Simulation summary

Compound; Symmetry; Theory; Result
copper platinum tin sulfide CuPtSnS4; Imma; DFT-r2SCAN; "distance to the convex hull 64 meV per atom; cohesion energy 3.95 eV atom⁻¹; D(EF) 0.35 per eV per atom; Sommerfeld parameter γ from the bare DOS at EF 5.74 mJ/(mol K²); density ρ 6.25 g/cm3; spin-orbit-corrected formation energy per atom -0.419 eV atom⁻¹"
intermetallic Sc4RuGa12; Im-3m; DFT-r2SCAN; "distance to the convex hull 19 meV per atom; cohesion energy 3.85 eV atom⁻¹; D(EF) 0.41 per eV per atom; Sommerfeld parameter γ from the bare DOS at EF 16.5 mJ/(mol K²); density ρ 6.45 g/cm3"
Cu2CoSe4; Imma; DFT-r2SCAN; "distance to the convex hull 49 meV per atom; cohesion energy 3.45 eV atom⁻¹; D(EF) 0.60 per eV per atom; Sommerfeld parameter γ from the bare DOS at EF 9.87 mJ/(mol K²); density ρ 6.46 g/cm3"
intermetallic In6GaBi2; Amm2; r2SCAN+rVV10; "distance to the convex hull 67 meV per atom; cohesion energy 2.62 eV atom⁻¹; D(EF) 0.45 per eV per atom; Sommerfeld parameter γ from the bare DOS at EF 9.45 mJ/(mol K²); density ρ 7.90 g/cm3; spin-orbit-corrected formation energy per atom 0.045 eV atom⁻¹"